Computed values

r2SCAN gives Sc2MgS (R3m) a S quadrupolar coupling constant CQ (absolute value) of 1.91 MHz and a maximum sulfur nuclear quadrupole resonance (NQR) frequency of 0.954 MHz. r2SCAN gives Cu5Ge (R32) an E_form of 0.0 eV per atom. r2SCAN gives Ni2In-type dicobalt germanide a log-log slope of magnetic moment versus volume of 3.26 and a bulk modulus B of 177 GPa. r2SCAN predicts that wurtzite-derived Zn3MoN4 has a m*_DOS (electrons) of 4.0 mₑ, an effective density of states in the conduction band at room temperature of 2e+20 per cm³, an energy separation between the two lowest conduction bands of 0.00 eV, an effective mass of holes of 1.7 mₑ, a density of states effective mass of holes of 1.6 mₑ and a valence band effective density of states Nv at room temperature of 5e+19 per cm³.